First-principles data

HSE06 gives lithium strontium orthosilicate (Li$_{2}$SrSiO$_{4}$) (I$\bar{4}$2m, tetragonal) a unit-cell volume of 178.5 Å³ and a number of atoms in the cell of 16.

HSE06 predicts that GaIn$_{7}$P$_{5}$Sb$_{3}$ (R3m, rhombohedral) has a unit cell volume (hexagonal axes) of 1356 Å³ and a number of atoms in the cell of 48.

B3LYP gives alpha-cuprous azide a volume of the conventional unit cell of 777.6 Å³ and a number of formula units Z of 8.

r²SCAN predicts that Al$_{3}$In$_{2}$RhY$_{3}$ (P$\bar{6}$2m, hexagonal) has a unit cell volume of 196.2 Å³, a number of formula units Z of 1 and a volume per atom of 21.80 Å³.

r²SCAN predicts that BaSrCo4P8 (P4/mmm) has a volume of the unit cell of 234.7 Å³ and a number of atoms in the cell of 14.

GGA-PBEsol gives InGa2AlP2N2 (P2) a unit cell volume of 130.2 Å³ and a number of atoms in the cell of 8.

r²SCAN predicts that Fe$_{12}$Mo$_{2}$Ti$_{3}$Zr (P$\bar{6}$2m, hexagonal) has a unit-cell volume of 485.6 Å³ and a number of atoms in the cell of 36.

GGA-PBEsol predicts that TiRh (P2/m) has a cell volume V (Z = 3) of 86.56 Å³.